Simulation summary

Within r2SCAN meta-GGA, BaCdGe [P63/mmc] is found to have a DOS at EF of 0.090 per eV per atom.
Within HSE06+SOC, CaC6 [R-3m] is found to have a thermopower of the undoped material at 300 K assuming DOS-proportional scattering of -2 μV/K, a thermopower of the undoped material at 600 K assuming DOS-proportional scattering of -5 μV/K and a thermopower of the undoped material at 900 K assuming DOS-proportional scattering of -7 μV/K.
Within r2SCAN+rVV10, a ScAl3(111) (Pm-3m)/HfO2(011) (Pbca) stack is found to have a minimum atom–atom distance between film and substrate of 1.87 Å and an interfacial dipole of 1.12 eV.
GaAl2Te3 [C2/m] was studied in r2SCAN+rVV10, where its E_hull equals 0.0 meV atom⁻¹, its atomisation energy per atom equals 3.45 eV atom⁻¹, its mass density equals 4.50 g/cm3 and its E_form (SOC) equals -0.432 eV atom⁻¹.
Within r2SCAN+rVV10, NaLiSnBr4 [Imma] is found to have an energy separation between the two highest valence bands of 0.09 eV.
SnGeO3 [R-3] (at a temperature of 600 K) was studied in r2SCAN+rVV10, where its lattice thermal conductivity κL equals 9.2 W m-1 K-1, its isotope-pure lattice thermal conductivity (LTC) equals 9.3 W m-1 K-1, its lattice contribution to the thermal conductivity with 100 nm grains equals 5.0 W m-1 K-1, its lattice component of thermal diffusivity equals 3.5 mm²/s, its constant-volume heat capacity equals 2.61 MJ/(m³ K) and its heat-capacity-weighted anharmonic linewidth-to-frequency ratio in percent equals 2.7.
Within r2SCAN+U, Ba2Fe2O5 [P4/mmm] is found to have an E_hull of 44 meV atom⁻¹ and a mass density of 6.00 g/cm3.
Within r2SCAN meta-GGA, Sc2Ga2Al3 [C2/m] is found to have a bare Drude plasma energy of 4.24 eV, a minimum Drude plasma frequency over polarization directions of 3.53 eV, a lowest volume plasmon energy Ep of 14.77 eV, a solar energy absorption of an opaque layer of 40 %, a visible light transmission (VLT) through a 10 nm film of 20 % and a width of the photon-energy range with hyperbolic dispersion of 0.00 eV.
Electrons in stannous monofluorophosphate (SnPO3F) [P21/c] was studied in r2SCAN+SOC, where its (S²σ/τ)_max at T = 300 K equals 3.4 ×10¹⁰ W/(m K² s), its (S²σ/τ)_max at T = 600 K equals 9.4 ×10¹⁰ W/(m K² s) and its (S²σ/τ)_max at T = 900 K equals 16 ×10¹⁰ W/(m K² s).
The (211) surface of CuPdOSe [P4/nmm] (ending in PdO over 2 Cu) was studied in r2SCAN meta-GGA, where its E_vac − EF equals 4.91 eV.
barium tetrafluoridobromate(III) (BaBr2F8) [I-4] was studied in r2SCAN meta-GGA, where its average net Bader charge per Ba atom equals 1.79 e, its average net Bader charge per Br atom equals 1.55 e and its average net Bader charge per F atom equals -0.61 e.
Cs(NH3)NH2 [Pnma] was studied in r2SCAN+SOC, where its magnitude of the valence-band spin splitting equals 0.00 meV, its k-linear spin-splitting coefficient of the valence band equals 0.00 eV Å, its conduction-band spin splitting equals 0.00 meV and its conduction-band spin-splitting constant α equals 0.00 eV Å.
Mg2MnWO6 [R3] (at a temperature of 300 K) was studied in r2SCAN+U, where its lattice thermal conductivity κL equals 6.0 W m-1 K-1, its isotope-pure lattice thermal conductivity (LTC) equals 6.0 W m-1 K-1, its lattice contribution to the thermal conductivity with 100 nm grains equals 3.7 W m-1 K-1, its lattice component of thermal diffusivity equals 2.1 mm²/s, its constant-volume heat capacity equals 2.87 MJ/(m³ K) and its heat-capacity-weighted anharmonic linewidth-to-frequency ratio in percent equals 2.0.
C9H9Cl2NO [P-1] was studied in HSE06 hybrid DFT, where its calculated smallest valence-to-conduction band separation at the same k-point equals 4.30 eV and its calculated band gap including spin-orbit coupling equals 4.30 eV.
Within HSE06+D3, C7Br5N [Pc] is found to have a calculated electronic band gap of 3.88 eV.
Cs2RbNp3O12 [R-3m] was studied in r2SCAN meta-GGA, where its enthalpy of formation equals -2.62 eV atom⁻¹.